Computed values

[r2SCAN+U] brownmillerite Ca2MnAlO5: d(log moment)/d(log volume) = 0.17, hydrostatic bulk modulus = 141 GPa
[r2SCAN] tetragonal La2CoPd3Ge4 [P4mm]: worst-axis ρ0λ = 41.5 ×10⁻¹⁶ Ω m²
[r2SCAN with the gap of G₀W₀@r2SCAN, with independent particles] monoclinic Al4Ti3SnTa2Nb2O24 [Pm], gap: G0W0, wavelength: 193, period: 100, width: 30, height: 150: film refractive index at 193 nm = 2.40, k_film(193 nm) = 1.15
[r2SCAN+U] monoclinic YCrF5 [P21/c]: average net Bader charge per Y atom = 2.42 e, average net Bader charge per Cr atom = 1.59 e, average net Bader charge per F atom = -0.80 e
[HSE06] MgO, V_Mg–V_Mg pair (remark: the host may rearrange around v_Mg–v_Mg(+1); a lower state of v_Mg–v_Mg(+1) may be missing; v_Mg–v_Mg(0) can rearrange into a lower defect; the host may rearrange around v_Mg–v_Mg(0)): (0/1+) CTL above the VBM = 0.40 eV, (0/1+) CTL below the CBM = 6.14 eV
[r2SCAN with HSE06's shift] non-crystalline B0.54Mg0.46O0.91N0.24 (remark: a learned potential made the glass): calculated Tauc gap energy ET = 5.672 eV, refractive index at 633 nm = 1.666
[HSE06] rhombohedral Cs2LiTi3F12 [R-3m]: highest Ti on-site moment magnitude within atom-centered spheres = 0.69 μ_B
[PBEsol] Ti4MoNi [P4/mmm]: electronic density of states near the Fermi level (within about 0.4 eV) = 1.350 states/eV per atom
[r2SCAN+U] monoclinic Ba3CoO4 [C2/c]: volume magnetization μ0M = 0.23 T
[HSE06] monoclinic CaBi2O4 [C2/m], O_i: (0/2+) CTL above the VBM = 0.93 eV, (0/2+) CTL below the CBM = 1.98 eV, (1−/0) CTL above the VBM = 1.28 eV, (1−/0) CTL below the CBM = 1.63 eV, (2−/1−) CTL above the VBM = 1.47 eV, (2−/1−) CTL below the CBM = 1.44 eV
[r2SCAN] tetragonal Cu2InAlS4 [I-4]: electric field gradient Vzz at In = -1.73 ×10²¹ V/m², EFG asymmetry parameter η at the In site = 0.00, modulus of the indium nuclear quadrupole coupling e²Qq/h = 32.3 MHz, highest pure quadrupole resonance frequency of indium = 5.38 MHz, electric field gradient Vzz at Al = 0.156 ×10²¹ V/m², EFG asymmetry parameter η at the Al site = 0.00
[r2SCAN] triclinic Cs16Rb8La8H4OF42 [P1], (201) surface (remark: perhaps lowered by a distortion): E_surf = 0.27 J/m^2